{"formula": "Sr2CaWO6", "sg": "P21/c", "case": "(10-1) surface, ending in O over O, from the bulk band edges", "xc": "r2SCAN meta-GGA", "surface ionisation energy [eV]": 6.0}